Simulation summary

Within Boltzmann equation in r2SCAN, orthorhombic InS (Pnnm) is found to have an off-diagonal fraction κ$_{OD}$/κ$_L$ at 300 K (BTE, r2SCAN) of 1.31 %, a κ$_{ph}$ anisotropy (most conductive over least conductive direction) at T = 300 K in r2SCAN of 2.86, a r2SCAN phonon thermal conductivity κ$_{ph}$ in the direction of poorest heat conduction at 300 K of 3.08 W m-1 K-1, an average frequency-normalised phonon broadening at 300 K at the r2SCAN level of 1.7 % and a Tr(κ$_L$)/3 at 300 K from DFT (r2SCAN) and the Boltzmann transport equation of 6.12 W m-1 K-1. α-Ga2O3 (R-3c) was studied in Boltzmann equation in r2SCAN, where its off-diagonal fraction κ$_{OD}$/κ$_L$ at 300 K (BTE, r2SCAN) equals 3.51 %, its κ$_L$,max/κ$_L$,min at 300 K (r2SCAN, BTE) equals 1.19, its lattice thermal conductivity along the least conductive direction at 300 K (BTE, r2SCAN) equals 14.19 W m-1 K-1, its average phonon broadening relative to mode frequency at 300 K from the BTE with the r2SCAN functional equals 1.97 % and its r2SCAN direction-averaged lattice thermal conductivity κ$_L$ at 300 K equals 15.1 W m-1 K-1. In experiments on Ga2O3 (β, C2/m), the thermal conductivity is 21 W/(m K). Within Boltzmann equation in r2SCAN, orthorhombic LaIrO$_3$ (Pnma) is found to have an off-diagonal fraction κ$_{OD}$/κ$_L$ at 300 K (BTE, r2SCAN) of 4.99 %, a κ$_{ph}$ anisotropy (most conductive over least conductive direction) at T = 300 K in r2SCAN of 1.3, a r2SCAN phonon thermal conductivity κ$_{ph}$ in the direction of poorest heat conduction at 300 K of 6.00 W m-1 K-1, an average frequency-normalised phonon broadening at 300 K at the r2SCAN level of 2.3 % and a Tr(κ$_L$)/3 at 300 K from DFT (r2SCAN) and the Boltzmann transport equation of 6.65 W m-1 K-1. rhombohedral NiSnO$_3$ (R$\bar{3}$) was studied in Boltzmann equation in r2SCAN, where its off-diagonal fraction κ$_{OD}$/κ$_L$ at 300 K (BTE, r2SCAN) equals 1.80 % and its average phonon broadening relative to mode frequency at 300 K from the BTE with the r2SCAN functional equals 1.40 %. Within Boltzmann equation in r2SCAN, Sc2SO6 (P212121) is found to have an off-diagonal fraction κ$_{OD}$/κ$_L$ at 300 K (BTE, r2SCAN) of 10.79 %, a κ$_L$,max/κ$_L$,min at 300 K (r2SCAN, BTE) of 1.11, a r2SCAN phonon thermal conductivity κ$_{ph}$ in the direction of poorest heat conduction at 300 K of 4.95 W m-1 K-1, an average phonon broadening relative to mode frequency at 300 K from the BTE with the r2SCAN functional of 1.64 % and a Tr(κ$_L$)/3 at 300 K from DFT (r2SCAN) and the Boltzmann transport equation of 5.28 W m-1 K-1.